Q: What does r2SCANh give for Ta3YN6 [#11]?
A: The volume of the conventional unit cell (20 atoms) is 225.8 Å³.

Task: estimate the HSE result for PuBiO4 [#166].
Answer: volume of the conventional unit cell (hexagonal axes) 237.2 Å³, number of formula units Z 3 and volume per atom 13.18 Å³

Q: What does GGA-PBE give for CoCuAl3 [P3m1]?
A: The volume of the conventional unit cell is 71.55 Å³, the number of formula units Z is 1 and the volume per atom is 14.31 Å³.

Task: estimate the r²SCAN result for CaSbO2I [Cmmm].
Answer: volume of the conventional unit cell (20 atoms) 413.8 Å³